Sc4MgPdCu2 (space group R-3m) by r²SCAN → 3d orbital population per Sc atom (occupied states) 1.9, occupied Sc 3d band centre relative to EF -1.70 eV, 4d orbital population per Pd atom (occupied states) 9.3, occupied Pd 4d band centre relative to EF -3.86 eV, 3d orbital population per Cu atom (occupied states) 9.7, occupied Cu 3d band centre relative to EF -3.14 eV
tetragonal As2CeO2YZn2 (space group P4mm, no. 99) by r²SCAN → 3d orbital population per Zn atom (occupied states) 10, 4s orbital population per As atom (occupied states) 1.7, 4p orbital population per As atom (occupied states) 4.4
monoclinic Ag4Al5 (space group C2/m, no. 12) by r²SCAN → 4d orbital population per Ag atom (occupied states) 9.7, occupied Ag 4d band centre relative to EF -5.84 eV, 3p orbital population per Al atom (occupied states) 2.3, occupied Al 3p band centre relative to EF -4.24 eV
monoclinic Al2GeO7Sr2 (space group P21, no. 4) by r²SCAN → 2p orbital population per O atom (occupied states) 5.2, centroid of the occupied O 2p PDOS (E_VBM = 0) -2.07 eV
orthorhombic B6La3Ru8 (space group Fmmm, no. 69) by r²SCAN → 5d orbital population per La atom (occupied states) 2.0, occupied La 5d band centre relative to EF -2.64 eV, 4f orbital population per La atom (occupied states) 0.2, occupied La 4f band centre relative to EF -1.60 eV, 4d orbital population per Ru atom (occupied states) 7.2, occupied Ru 4d band centre relative to EF -2.38 eV
orthorhombic KHC4O4F2 (space group Pbcm, no. 57) by r2SCAN+rVV10 → 3p orbital population per K atom (occupied states) 6.0, centroid of the occupied K 3p PDOS (E_VBM = 0) -10.55 eV, 1s orbital population per H atom (occupied states) 0.4, centroid of the occupied H 1s PDOS (E_VBM = 0) -8.27 eV, 2p orbital population per C atom (occupied states) 2.1, centroid of the occupied C 2p PDOS (E_VBM = 0) -5.71 eV
hexagonal CrFeIr6 (space group P-6m2, no. 187) by r²SCAN → 3d orbital population per Cr atom (occupied states) 5.0, occupied Cr 3d band centre relative to EF -2.57 eV, 3d orbital population per Fe atom (occupied states) 6.5, occupied Fe 3d band centre relative to EF -3.59 eV, 5d orbital population per Ir atom (occupied states) 7.9, occupied Ir 5d band centre relative to EF -3.86 eV
VOF3 (space group P21/c) by r2SCAN+rVV10 → 3d orbital population per V atom (occupied states) 2.8, centroid of the occupied V 3d PDOS (E_VBM = 0) -2.60 eV, 2p orbital population per O atom (occupied states) 4.3, centroid of the occupied O 2p PDOS (E_VBM = 0) -0.88 eV, 2p orbital population per F atom (occupied states) 5.5, centroid of the occupied F 2p PDOS (E_VBM = 0) -2.28 eV
trigonal AgS4Ta2 (space group P-3m1, no. 164) by r2SCAN+rVV10 → 4d orbital population per Ag atom (occupied states) 9.9, occupied Ag 4d band centre relative to EF -4.42 eV, 5d orbital population per Ta atom (occupied states) 3.9, 3p orbital population per S atom (occupied states) 4.5, occupied S 3p band centre relative to EF -4.01 eV
cubic CuO3Ru (space group Im-3, no. 204) by r2SCAN+U → 3d orbital population per Cu atom (occupied states) 9.4, occupied Cu 3d band centre relative to EF -3.79 eV, 4d orbital population per Ru atom (occupied states) 5.9, occupied Ru 4d band centre relative to EF -4.06 eV, 2p orbital population per O atom (occupied states) 4.9, occupied O 2p band centre relative to EF -4.92 eV
tetragonal OPdSc2Y (space group P4/mmm, no. 123) by r²SCAN → 4d orbital population per Y atom (occupied states) 2.1, occupied Y 4d band centre relative to EF -2.09 eV, 3d orbital population per Sc atom (occupied states) 1.7, occupied Sc 3d band centre relative to EF -1.87 eV, 4d orbital population per Pd atom (occupied states) 9.2, occupied Pd 4d band centre relative to EF -3.13 eV
tetragonal LaMgSb2 (space group P4/nmm, no. 129) by r2SCAN+rVV10 → 5d orbital population per La atom (occupied states) 2.3, 4f orbital population per La atom (occupied states) 0.2, occupied La 4f band centre relative to EF -1.96 eV, 5s orbital population per Sb atom (occupied states) 1.6, occupied Sb 5s band centre relative to EF -9.77 eV, 5p orbital population per Sb atom (occupied states) 3.8
monoclinic C4H5CdN2O4P (space group P21/c, no. 14) by r2SCAN+rVV10 → 4d orbital population per Cd atom (occupied states) 10, centroid of the occupied Cd 4d PDOS (E_VBM = 0) -5.96 eV, 2p orbital population per C atom (occupied states) 2.8, centroid of the occupied C 2p PDOS (E_VBM = 0) -5.47 eV, 3p orbital population per P atom (occupied states) 1.3, centroid of the occupied P 3p PDOS (E_VBM = 0) -5.34 eV
SrZnPuO5 (space group C2/c) by r2SCAN+U → 2p orbital population per O atom (occupied states) 4.8, centroid of the occupied O 2p PDOS (E_VBM = 0) -2.49 eV
monoclinic Cl7ScTl4 (space group C2/m, no. 12) by r2SCAN+rVV10 → 6s orbital population per Tl atom (occupied states) 1.9, centroid of the occupied Tl 6s PDOS (E_VBM = 0) -3.16 eV, 6p orbital population per Tl atom (occupied states) 0.8, 3d orbital population per Sc atom (occupied states) 1.5, 3p orbital population per Cl atom (occupied states) 5.4, centroid of the occupied Cl 3p PDOS (E_VBM = 0) -2.17 eV
monoclinic C16H16BrNO4 (space group Cc, no. 9) by r2SCAN+rVV10 → 2p orbital population per C atom (occupied states) 2.7, centroid of the occupied C 2p PDOS (E_VBM = 0) -5.17 eV, 1s orbital population per H atom (occupied states) 0.7, centroid of the occupied H 1s PDOS (E_VBM = 0) -5.63 eV, 2p orbital population per O atom (occupied states) 4.3, centroid of the occupied O 2p PDOS (E_VBM = 0) -4.13 eV
orthorhombic Al2Ir2NiTi3Zn (space group Amm2, no. 38) by r²SCAN → 3d orbital population per Ti atom (occupied states) 2.9, occupied Ti 3d band centre relative to EF -2.14 eV, 3d orbital population per Ni atom (occupied states) 8.9, occupied Ni 3d band centre relative to EF -2.17 eV, 5d orbital population per Ir atom (occupied states) 8.0, occupied Ir 5d band centre relative to EF -3.35 eV
orthorhombic InSe5Y7 (space group Cmcm, no. 63) by r2SCAN+rVV10 → 4p orbital population per Se atom (occupied states) 4.6, occupied Se 4p band centre relative to EF -5.11 eV
hexagonal Ga3La3Ni2 (space group P-62m, no. 189) by r²SCAN → 4s orbital population per Ga atom (occupied states) 1.2, occupied Ga 4s band centre relative to EF -5.99 eV, 4p orbital population per Ga atom (occupied states) 2.0, occupied Ga 4p band centre relative to EF -1.96 eV
U4Al7Si5 (space group I4/mmm) by r²SCAN → 6d orbital population per U atom (occupied states) 3.4, occupied U 6d band centre relative to EF -3.46 eV, 5f orbital population per U atom (occupied states) 3.0, occupied U 5f band centre relative to EF -0.95 eV, 3p orbital population per Al atom (occupied states) 1.8, occupied Al 3p band centre relative to EF -3.35 eV
(NH4)4HgBr6 (space group P4/mnc) by r2SCAN+rVV10 → 2p orbital population per N atom (occupied states) 4.2, centroid of the occupied N 2p PDOS (E_VBM = 0) -7.92 eV, 1s orbital population per H atom (occupied states) 0.5, centroid of the occupied H 1s PDOS (E_VBM = 0) -7.92 eV, 5d orbital population per Hg atom (occupied states) 9.9, centroid of the occupied Hg 5d PDOS (E_VBM = 0) -5.53 eV
Gd4Si3S12 (space group P21/c) by r²SCAN → 5d orbital population per Gd atom (occupied states) 1.7, 4f orbital population per Gd atom (occupied states) 7.1, centroid of the occupied Gd 4f PDOS (E_VBM = 0) -4.58 eV, 3p orbital population per Si atom (occupied states) 2.2, 3p orbital population per S atom (occupied states) 4.6, centroid of the occupied S 3p PDOS (E_VBM = 0) -2.20 eV
monoclinic CuInSe3Sr (space group P21/m, no. 11) by r2SCAN+rVV10 → 3d orbital population per Cu atom (occupied states) 9.8, centroid of the occupied Cu 3d PDOS (E_VBM = 0) -2.14 eV, 5s orbital population per In atom (occupied states) 1.0, centroid of the occupied In 5s PDOS (E_VBM = 0) -6.70 eV, 5p orbital population per In atom (occupied states) 1.6, 4p orbital population per Se atom (occupied states) 4.9
La2Pd4AlGe3 (space group P-4m2) by r²SCAN → 3p orbital population per Al atom (occupied states) 2.0, occupied Al 3p band centre relative to EF -2.92 eV, 4s orbital population per Ge atom (occupied states) 1.4, occupied Ge 4s band centre relative to EF -8.89 eV, 4p orbital population per Ge atom (occupied states) 2.8, occupied Ge 4p band centre relative to EF -3.03 eV
monoclinic RbCu2(CN)3·H2O (space group P21/c, no. 14) by r2SCAN+rVV10 → 4p orbital population per Rb atom (occupied states) 6.0, centroid of the occupied Rb 4p PDOS (E_VBM = 0) -10.19 eV, 3d orbital population per Cu atom (occupied states) 9.6, centroid of the occupied Cu 3d PDOS (E_VBM = 0) -1.43 eV, 2p orbital population per C atom (occupied states) 2.6, centroid of the occupied C 2p PDOS (E_VBM = 0) -4.37 eV
orthorhombic Cl5K4Tl (space group Immm, no. 71) by r2SCAN+rVV10 → 3p orbital population per K atom (occupied states) 6.0, centroid of the occupied K 3p PDOS (E_VBM = 0) -12.08 eV, 6s orbital population per Tl atom (occupied states) 1.9, centroid of the occupied Tl 6s PDOS (E_VBM = 0) -3.19 eV, 6p orbital population per Tl atom (occupied states) 0.8, 3p orbital population per Cl atom (occupied states) 5.7
trigonal Cl9Mg2PuRb3 (space group P-3m1, no. 164) by r2SCAN+U → 3p orbital population per Cl atom (occupied states) 5.7, centroid of the occupied Cl 3p PDOS (E_VBM = 0) -5.92 eV
orthorhombic La3NpO8 (space group Cmcm, no. 63) by r²SCAN → 5d orbital population per La atom (occupied states) 1.1, centroid of the occupied La 5d PDOS (E_VBM = 0) -2.15 eV, 4f orbital population per La atom (occupied states) 0.2, centroid of the occupied La 4f PDOS (E_VBM = 0) -1.26 eV, 6d orbital population per Np atom (occupied states) 1.7, centroid of the occupied Np 6d PDOS (E_VBM = 0) -3.54 eV
VW3Mo2 (space group Cmmm) by r²SCAN → 3d orbital population per V atom (occupied states) 3.9, occupied V 3d band centre relative to EF -1.77 eV, 5d orbital population per W atom (occupied states) 4.9, occupied W 5d band centre relative to EF -2.90 eV, 4d orbital population per Mo atom (occupied states) 5.2, occupied Mo 4d band centre relative to EF -2.90 eV
monoclinic Cr2MnNa3Se6 (space group C2/m, no. 12) by r²SCAN → 3d orbital population per Mn atom (occupied states) 5.3, occupied Mn 3d band centre relative to EF -3.46 eV, 3d orbital population per Cr atom (occupied states) 4.7, occupied Cr 3d band centre relative to EF -2.37 eV, 4p orbital population per Se atom (occupied states) 4.9, occupied Se 4p band centre relative to EF -2.87 eV
KSbSeS (space group P-1) by r2SCAN+rVV10 → 3p orbital population per K atom (occupied states) 6.0, centroid of the occupied K 3p PDOS (E_VBM = 0) -13.20 eV, 5s orbital population per Sb atom (occupied states) 1.8, centroid of the occupied Sb 5s PDOS (E_VBM = 0) -8.34 eV, 5p orbital population per Sb atom (occupied states) 2.5, 4p orbital population per Se atom (occupied states) 4.7
orthorhombic AuTe2Y6 (space group Pnma, no. 62) by r2SCAN+rVV10 → 5p orbital population per Te atom (occupied states) 4.5, occupied Te 5p band centre relative to EF -4.27 eV